## rhombohedral SnSb (tin antimonide) [R-3m]
DFT-r2SCAN results
mass per unit volume: 6.87 g cm⁻³
crystal binding energy relative to isolated atoms: 2.85 eV per atom
total density of states (TDOS) at E$_{F}$: 0.466 per eV per atom
observed: SnSb (B1, Fm-3m): density 6.94 g/cm³